According to HSE06, Er<sub>2</sub>S<sub>3</sub> in Pnma (remark: 4f levels left out) has a calculated least direct gap of 1.38 eV. In the lab, Er2S3 (monoclinic, P21/m) shows a band gap of 2.58 eV (single crystal). According to r2SCAN, Ba<sub>8</sub>In<sub>2</sub>Sn in C2/m has a mean Bader basin volume (Ba) of 39.2 Å³, a mean Bader basin volume (In) of 66.7 Å³ and a mean Bader basin volume (Sn) of 69.4 Å³. At the r2SCAN+rVV10 level, Ba3Ge4P6 in P21/m shows a mean Bader charge (Ba) of 1.39 e, a mean Bader charge (Ge) of 0.52 e and a mean Bader charge (P) of -1.04 e. At the r2SCAN+rVV10 level, BaMgSe<sub>4</sub>Si in P2<sub>1</sub>/m shows an energy above hull of 78 meV/atom, a cohesive energy of 4.13 eV/atom and a density of 4.50 g/cm³. According to r2SCAN+U, Co<sub>2</sub>GeO<sub>4</sub> in R-3m (evaluated at temperature T = 300 K) has a lattice thermal conductivity within one 100 nm grain (a) of 11 W/(m K), a lattice thermal conductivity within one 100 nm grain (b) of 11 W/(m K) and a lattice thermal conductivity within one 100 nm grain (c) of 12 W/(m K). At the LDA level, substitutional N on the C site (N<sub>C</sub>) (site 2 of 3) in C<sub>3</sub>Ta<sub>2</sub>TiV<sub>3</sub> in P3m1 (16.7% N doping) shows a density of states within about 0.4 eV of the Fermi level of 0.622 states/eV per atom. According to r2SCAN, In2BiSbO8 in Immm has a lowest optical phonon at the zone centre (negative if imaginary) of 74.38 cm⁻¹. At the r2SCAN level, PPdY in P6<sub>3</sub>/mmc shows a states at the Fermi level per eV per atom of its element (Y 4d) of 0.65, a states at the Fermi level per eV per atom of its element (Pd 4d) of 0.078 and a states at the Fermi level per eV per atom of its element (P 3p) of 0.10. According to r2SCAN+U, Rb2Cr3MoF12 in C2/m, #12 has a spin polarisation of current of 100 %. At the PBEsol level, BSb<sub>2</sub>Sc<sub>4</sub> in I4/mmm (remark: without LO-TO splitting) shows a highest zone-center phonon of 601 cm⁻¹. According to r2SCAN, Pt<sub>3</sub>Si in I4/mcm has a formation energy of -0.5 eV per atom. As measured, Pt3Si (phase not stated) has a formation enthalpy of -211 kJ/mol (298 K). At the r2SCAN level, C<sub>3</sub>Lu<sub>2</sub>Mo<sub>2</sub> in C2/m shows a nearest neighbours (Mo–C) of 2.03 Å and a nearest neighbours (Lu–C) of 2.34 Å.